{"compound": "Ag1 B2 F8", "space_group": "C2/m", "method": "r2SCAN+rVV10 and HSE06", "static dielectric constant": 5.4}
{"compound": "europium ruthenium arsenide EuRu2As2", "space_group": "I4/mmm", "method": "r2SCAN", "vibrational free energy (50 K) [meV/atom]": 30, "vibrational free energy (100 K) [meV/atom]": 26, "vibrational free energy (200 K) [meV/atom]": 5, "vibrational free energy (298 K) [meV/atom]": -26, "vibrational free energy (600 K) [meV/atom]": -164, "vibrational free energy (1000 K) [meV/atom]": -407}
{"compound": "silver aluminum selenide AgAl5Se8", "space_group": "P-42m", "method": "r2SCAN with spin–orbit coupling", "undoped carriers of each sign (900 K) [per cm³]": 1.4e+15}
{"compound": "sodium cadmium tin bromide Na2CdSnBr6", "space_group": "R3", "method": "r2SCAN+rVV10", "computed least direct gap [eV]": 2.88, "computed band gap with spin-orbit coupling [eV]": 2.54}
{"compound": "Li1 O1 S1 Sc1", "space_group": "P2_1/c", "method": "r2SCAN", "electron mass (along c) [m_e]": 1.4, "electron mass (along b) [m_e]": 1.8, "electron mass (normal to the bc plane) [m_e]": 5.9}
{"compound": "gallium bismuth arsenide Ga8BiAs7", "space_group": "F-43m", "system": "Bi 4f7/2", "method": "HSE06", "binding energy from the valence band top [eV]": 154.97}
{"compound": "Cs2 F4 O1 Se1", "space_group": "Cmcm", "method": "r2SCAN shifted to the HSE06 gap", "refractive index at long wavelengths": 1.60, "electronic permittivity": 2.57, "refractive index at 589 nm": 1.62, "birefringence at long wavelengths": 0.059, "birefringence at 589 nm": 0.064, "Abbe number": 48}
{"compound": "Ba4CrTa3O12", "space_group": "Im-3m", "method": "r2SCAN+U", "field gradient's asymmetry (Ta)": 0.00, "quadrupole coupling size (Ta) [MHz]": 424, "highest NQR line (Ta) [MHz]": 90.9}
{"compound": "I41/amd MoB(001) on P63/mmc NiAs(10-10)", "method": "r2SCAN+rVV10", "work of separation [J/m²]": 2.32, "shortest distance across [Å]": 2.04, "contact potential [eV]": -0.44}
{"compound": "O1 Te1 Zr1", "space_group": "P4/nmm", "method": "r2SCAN+D3", "magnetic moment [μB/atom]": 0.00}
{"compound": "Fe2 Mn3 O24 P6 Sb1", "space_group": "P1", "method": "r2SCAN+U", "mean Bader charge (Mn) [e]": 1.98, "mean Bader charge (Fe) [e]": 1.57, "mean Bader charge (Sb) [e]": 3.26, "mean Bader charge (P) [e]": 3.90, "mean Bader charge (O) [e]": -1.49}
{"compound": "barium copper phosphide BaCuP2", "space_group": "Cmcm", "method": "r2SCAN", "electrons per atom (filled shells, Ba 5p)": 6.0, "band centre from the Fermi level (filled shells, Ba 5p) [eV]": -13.24, "electrons per atom (filled shells, Cu 3d)": 9.7, "band centre from the Fermi level (filled shells, Cu 3d) [eV]": -3.25, "electrons per atom (filled shells, P 3p)": 4.1, "band centre from the Fermi level (filled shells, P 3p) [eV]": -3.22}